crystal, symmetry, method, result
Cd2ZnSe3, "I-4m2, tetragonal", PET-OMAD-S+D3(BJ) (machine-learned potential), unit-cell volume (Z = 2) 303.3 Å³
C13H11NS2, "P-1, triclinic", r2SCAN+rVV10, cell volume 550.8 Å³; number of formula units Z 2; volume per atom 10.20 Å³
GdNbN2, P63/mmc, r2SCAN meta-GGA, volume of the conventional unit cell 99.60 Å³; number of atoms in the cell 8
Ga3BP4, P-43m, DFT (PBEsol), unit-cell volume 141.3 Å³; number of atoms in the cell 8
MgZnCd6S3Se5, "Cm, monoclinic", DFT (PBE), volume of the conventional unit cell 871.4 Å³; number of formula units Z 2; volume per atom 27.23 Å³
cubic BAs, F-43m, GFN1-xTB (tight binding), cell volume V 104.5 Å³; number of formula units Z 4; volume per atom 13.06 Å³
HfMoWN3, "Imm2, orthorhombic", PET-OMat-S (machine-learned potential), unit cell volume 136.2 Å³; number of formula units Z 2
KAu(IO3)4, "P1, triclinic", r2SCAN meta-GGA, cell volume 298.6 Å³; number of formula units Z 1
SrCaTiSnO6, "P4mm, tetragonal", rigid-ion Morse (force field), unit-cell volume 124.9 Å³; number of formula units Z 1; volume per atom 12.49 Å³
Sc2Ir3AuZn2, "P4/mmm, tetragonal", DFT (PBEsol), volume of the unit cell (8 atoms) 121.8 Å³
HfCo2B2, "I4/mmm, tetragonal", DFT (PBEsol), unit-cell volume 98.93 Å³; number of atoms in the cell 10; volume per atom 9.893 Å³
In3As2P, P3m1, r2SCAN+rVV10, unit cell volume (Z = 1) 163.3 Å³; volume per atom 27.21 Å³
Na4Li3Ag2Mg3Te8, P1, r2SCAN meta-GGA, unit cell volume (Z = 2) 1134 Å³; volume per atom 28.36 Å³
YAlH6, "R-3m, rhombohedral", r2SCAN meta-GGA, unit cell volume (hexagonal axes) 206.7 Å³; number of formula units Z 3
LaYS3, "P3m1, trigonal", DFT-LDA, unit cell volume 117.6 Å³; number of formula units Z 1
Cs3SO4Cl, "P-43m, cubic", DFT (PBEsol), unit cell volume 246.7 Å³; number of atoms in the cell 9; volume per atom 27.41 Å³
Li12Ca2La2Te3, "P4/nmm, tetragonal", DFT (PBEsol), unit cell volume (Z = 2) 961.8 Å³
SbO2F, "Cc, monoclinic", HSE06+D3(BJ), volume of the conventional unit cell (Z = 4) 195.4 Å³
Pb3Si5Ge8, "Pmm2, orthorhombic", DFT (PBE), conventional cell volume (Z = 1) 412.4 Å³
GdPdTl, "P-62m, hexagonal", DFT (PBEsol), cell volume 197.7 Å³; number of atoms in the cell 9
wurtzite CdS, -, PET-OMat-S (machine-learned potential), unit cell volume 104.7 Å³; number of atoms in the cell 4
TiRe3S5Te3, P3m1, DFT-LDA, cell volume 230.7 Å³; number of atoms in the cell 12
Na2InAlS4, "I-4, tetragonal", DFT (PBEsol), cell volume V (16 atoms) 385.4 Å³; volume per atom 24.08 Å³
Ba4Pd3PtTe4, "C2, monoclinic", SevenNet-l3i5 (machine-learned potential), volume of the unit cell (24 atoms) 727.3 Å³